Calculated properties

crystal	space group	theory	result
C4H12F2CuN20	P4nc, tetragonal	SevenNet-l3i5+D3(BJ) (machine-learned potential)	unit cell volume (Z = 2) 710.2 Å³
SnGe2SiO8	Pmmm, orthorhombic	GGA-PBE	unit cell volume 121.1 Å³; number of atoms in the cell 12
SrCo4O8	R-3m, rhombohedral	HSE	unit-cell volume (hexagonal axes, Z = 3) 476.6 Å³; volume per atom 12.22 Å³
Cs2Ba3Mo3Re2O20	I-4, tetragonal	r²SCAN	unit cell volume (Z = 2) 1118 Å³
Ag2GaAlS4	I-4, tetragonal	HSEsol	volume of the conventional unit cell 333.1 Å³; number of formula units Z 2
MgZn2O3	P3m1, trigonal	GGA-PBEsol	volume of the unit cell 142.3 Å³; number of atoms in the cell 12; volume per atom 11.86 Å³
CSi5	I-4m2, tetragonal	GGA-PBEsol	unit cell volume 196.3 Å³; number of atoms in the cell 12
CsLiHgSe2	I-4m2, tetragonal	LAK	volume of the unit cell (10 atoms) 301.2 Å³; volume per atom 30.12 Å³
Ti4AuGaN2	P-6m2, hexagonal	r²SCAN	unit cell volume 105.0 Å³; number of atoms in the cell 8
Ba2Au3Pb	Pmm2	PET-MAD-S 1.6 (machine-learned potential)	cell volume V 182.0 Å³; number of atoms in the cell 6
Hg3S2Se	P3m1, trigonal	Stillinger-Weber (force field)	conventional cell volume (Z = 2) 312.9 Å³
Zr2TiN3	Immm, orthorhombic	GGA-PBEsol	conventional cell volume (Z = 2) 133.3 Å³; volume per atom 11.11 Å³
LiLaSb2	P4/nmm	GGA-PBE	unit cell volume 214.3 Å³; number of atoms in the cell 8; volume per atom 26.79 Å³
Ag2GeTe2Se	Cmc21	r2SCAN+rVV10	volume of the unit cell (24 atoms) 691.3 Å³; volume per atom 28.81 Å³
CaSc2Ni	Pmc21, orthorhombic	r²SCAN	unit-cell volume (32 atoms) 799.7 Å³
ZrPt5Ag2	I4/mmm, tetragonal	r²SCAN	volume of the conventional unit cell (Z = 2) 261.1 Å³; volume per atom 16.32 Å³